{"formula": "La2O(CN2)2", "sg": "C2/c", "xc": "r2SCAN", "linear pressure coefficient of E_g [meV/GPa]": 3.5, "computed band-gap deformation potential dE_g/d ln V [eV]": -0.34, "computed a_V (lowest direct gap) [eV]": -0.59, "incompressibility K [GPa]": 98.4}